Compound & Space group & Functional & Remark & Conductivity-to-relaxation-time ratio (undoped, most conductive direction, 300 K) [×10¹⁸ per Ω m s] & Conductivity-to-relaxation-time ratio (undoped, most conductive direction, 600 K) [×10¹⁸ per Ω m s] & Conductivity-to-relaxation-time ratio (undoped, most conductive direction, 900 K) [×10¹⁸ per Ω m s] & Undoped conductivity-to-relaxation-time ratio in the second most conductive principal direction at 300 K [×10¹⁸ per Ω m s] & Undoped conductivity-to-relaxation-time ratio in the second most conductive principal direction at 600 K [×10¹⁸ per Ω m s] & Undoped conductivity-to-relaxation-time ratio in the second most conductive principal direction at 900 K [×10¹⁸ per Ω m s] \\
\hline
BiY3O3 & C2/m, monoclinic & r2SCAN + SOC & The undoped crystal's own electrons and holes change the coefficient by 10 μV/K or more up to 10¹⁹ per cm³ at 600 K and up to 10¹⁹ at 900 K, and the second set's often at heavier doping and lower temperature too. Those values hang on the gap, and on giving electrons and holes the same relaxation time. r2SCAN usually makes a gap too narrow. HSE06 gives these bands a gap of 0.70 eV & 0.0036 & 0.82 & 5.8 & 0.00038 & 0.064 & 0.38 \\